Simulation summary

tetragonal Gd2BiO2 (I4/mmm) by CHGNet 0.3.0 (machine-learned potential) => conventional cell volume (Z = 2) 208.5 Å³
tetragonal In5Ga2 (P4/mbm) by r2SCAN => unit cell volume 343.8 Å³, number of formula units Z 2, volume per atom 24.56 Å³
tetragonal Ra3PbO5 (I4/mcm) by r2SCAN => volume of the conventional unit cell (36 atoms) 735.1 Å³
tetragonal Sr2TiSnO6 (P4/mmm) by PBEsol => unit-cell volume 126.4 Å³, number of formula units Z 1